Computed values

Within r2SCAN+U, Nb₂VO₄ [P1] is found to have a mass per unit volume of 5.59 g/cm^3 and an energy above the convex hull of competing phases of 58 meV per atom.

Within PBEsol, Ca3CdO4 [Pmmm] (-0.5% biaxial strain in the (001) plane) is found to have a lowest zone-centre optic mode frequency (negative when imaginary) of 106.2 1/cm, an average high-frequency dielectric constant of 4.359 and a polarization-averaged long-wavelength refractive index of 2.088.

Ag substituting for Ta (6-fold site) in Ta₃B₂ [P4/mbm] (1/24 substitution) was studied in PET-OMat-S (machine-learned potential), where its ΔE_sub equals 4.22 eV.

CaPtIrO₆ [P-31c] (at a temperature of 300 K) was studied in r2SCAN, where its lattice thermal conductivity (kL) equals 13 W/m·K, its isotopically pure κph equals 13 W/m·K, its κ_lat (grain size 100 nm) equals 8.4 W/m·K, its lattice thermal diffusivity equals 5.2 mm²/s, its isochoric heat capacity per unit volume equals 2.39 MJ/(m³ K) and its heat-capacity-weighted phonon–phonon linewidth in per cent of frequency equals 0.86.

cubic LaP(100) with an orthorhombic AuSn₄(010) overlayer was studied in r2SCAN+rVV10 (remark: this method failed a lab check: work of separation), where its work of separation equals 0.96 J m-2.

Within r2SCAN with HSE06 band edges, interstitial Sr in Sr5Ti2N6 [C2/c] (in the growth that favours it most) (remark: further charges may be stable) is found to have an E_form at the VBM (q = +2) of -2.02 eV.

Within r2SCAN+U, NiFe₂SiO₆ [Pna2₁] is found to have a calculated direct band gap of 2.43 eV.

Within r2SCAN+U+rVV10, MnIn₂Br₄ [Fddd] is found to have a dNN(Mn–Br) of 2.50 Å and a dNN(In–Br) of 3.22 Å.

K(H₃PO₄)(H₂PO₄) [P2₁/c] was studied in r2SCAN, where its energy spacing of the two uppermost valence bands equals 0.00 eV.

HfNi₄As₂ [P4₂/mnm] was studied in r2SCAN, where its average Bader volume of Hf equals 13.6 Å³, its average Bader volume of Ni equals 11.2 Å³ and its average Bader volume of As equals 16.3 Å³.

VCu₇ [Fm-3m] was studied in MACE-MPA-0 (machine-learned potential), where its lowest zone-centre optic mode frequency (negative when imaginary) equals 86.73 1/cm.

Within r2SCAN, La₂Ir₄AlSn₃ [P-4m2] is found to have a lanthanum 5d density of states at the Fermi energy per eV per lanthanum atom of 0.89, a lanthanum 4f density of states at the Fermi energy per eV per lanthanum atom of 0.11, an iridium 5d density of states at the Fermi energy per eV per iridium atom of 0.52, an aluminum 3p density of states at the Fermi energy per eV per aluminum atom of 0.65, a tin 5s density of states at the Fermi energy per eV per tin atom of 0.040 and a tin 5p density of states at the Fermi energy per eV per tin atom of 0.44.

Within r2SCAN, La₃Ru₄Ge₄ [I-43m] is found to have an ε2 at 0.5 eV excluding the intraband (Drude) term of 35, an ε2 at 0.75 eV excluding the intraband (Drude) term of 15, an ε2 at 1 eV excluding the intraband (Drude) term of 9.1, an ε2 at 1.25 eV excluding the intraband (Drude) term of 12, an ε2 at 1.5 eV excluding the intraband (Drude) term of 23 and an ε2 at 2 eV excluding the intraband (Drude) term of 22.

Within HSE06, C₁₅H₁₅BF₄N₂ [P2₁] is found to have a calculated direct band gap of 3.88 eV and a bandgap calculated with spin–orbit coupling (SOC) of 3.70 eV.

A neutral N vacancy in Li2TiN2 [P42/nmc] was studied in r2SCAN, where its change in total supercell magnetisation on introducing a vacancy equals 1 μB.

Within HSE06, Pb substituting for Tl in LiTlS [P4/nmm] is found to have a (+1/0) level relative to the valence band maximum of 1.51 eV and a (+1/0) level's depth below the conduction band minimum of 0.00 eV.

Within r2SCAN, Ti₅In₂Bi [I4/mmm] (remark: With all its spins parallel, the crystal lies 7.7 meV per spin above this order in r2SCAN, which is far less than in the model. So its spins don't follow the model, and none of these values can be relied on) is found to have an asymptotic Curie temperature of -61 K.

Within r2SCAN+rVV10 with HSE06 band edges, a tetragonal HfO₂(101)/rhombohedral KTbS₂(0001) junction (remark: 4f levels left out) is found to have a ΔEv (film relative to the substrate) of -5.36 eV and a ΔEc (film relative to the substrate) of -2.20 eV.

Within r2SCAN, SmCuSb₂ [P4/nmm] is found to have a bulk modulus B of 75 GPa.

YNiZn₂ [Cmcm] was studied in r2SCAN, where its stiffness matrix element C11 equals 107 GPa, its stiffness matrix element C12 equals 75.4 GPa, its stiffness matrix element C13 equals 70.3 GPa, its stiffness matrix element C22 equals 137 GPa, its stiffness matrix element C23 equals 84.0 GPa and its stiffness matrix element C33 equals 137 GPa.

Within r2SCAN, Cu₂HgMnSe₄ [I-42m] is found to have an electron occupation of the 3d subshell per copper atom of 9.6, a band center ε_3d − EF of occupied Cu states of -2.25 eV, an electron occupation of the 5d subshell per mercury atom of 9.9, a band center ε_5d − EF of occupied Hg states of -6.74 eV, an electron occupation of the 3d subshell per manganese atom of 5.3 and a band center ε_3d − EF of occupied Mn states of -2.90 eV.

Within r2SCAN+U, Rb₂KMn₂F₇ [I4/mmm] is found to have a shear modulus G of 22.9 GPa, an E of 59.8 GPa, a Poisson coefficient of 0.31, a mass per unit volume of 3.81 g/cm^3, a bulk modulus (K) of 51.6 GPa and an elastic anisotropy index Aᵁ of 0.57.

CsAgZnCl5 [C2/c] was studied in r2SCAN+rVV10 shifted to the HSE06 gap, where its n(589 nm) at 6° from c equals 0.58, its refractive index at 589 nm nearly normal to the bc plane equals 1.86 and its refractive index n along [010] at λ = 589 nm equals 2.19.

Within r2SCANh, TeSe [P3₁21] is found to have a cell volume per atom of 33.4 Å³/atom.